DFT results

Nb$_{2}$VSi$_{2}$C$_{5}$ (P3m1) was studied in PET-OMat-S (machine-learned potential), where its volume of the unit cell equals 123.0 Å³ and its number of atoms in the cell equals 10.

Within GGA-PBE, MgSc$_{3}$ (Pm-3m) is found to have a volume of the unit cell of 96.60 Å³ and a number of formula units Z of 1.

Within GGA-PBE, CsCl-type PdLu is found to have a volume of the unit cell of 40.92 Å³, a number of formula units Z of 1 and a volume per atom of 20.46 Å³.

Within PBE+U, Ni$_{3}$Ba$_{4}$F$_{14}$ (P-62m) is found to have a volume of the unit cell (21 atoms) of 329.3 Å³.

Within GGA-PBE, AuCuAl4 (Cmme) is found to have a volume of the unit cell of 394.9 Å³ and a number of formula units Z of 4.

RhSm$_{2}$Ge$_{3}$ (Fmmm) was studied in r²SCAN, where its volume of the unit cell equals 1019 Å³ and its number of atoms in the cell equals 48.

Within SevenNet-l3i5 (machine-learned potential), SiAl$_{2}$ (P-3m1) is found to have a volume of the unit cell (Z = 1) of 47.06 Å³.

Al$_{4}$In$_{2}$Se$_{3}$S$_{3}$ (Cm) was studied in r2SCAN+D3(BJ), where its volume of the unit cell (Z = 2) equals 603.4 Å³.

TiMoN2F4 (Amm2) was studied in PBE+D3(BJ), where its volume of the unit cell equals 239.6 Å³ and its number of formula units Z equals 2.

Within PET-MAD-S 1.6 (machine-learned potential), VLiO$_{3}$ (Cm) is found to have a volume of the unit cell of 151.5 Å³ and a number of formula units Z of 2.

Within r²SCAN, CaMg3Cu3 (P63/m) is found to have a volume of the unit cell (14 atoms) of 270.8 Å³.

Within LDA, TiS3 (P21/m) is found to have a volume of the unit cell (8 atoms) of 137.6 Å³.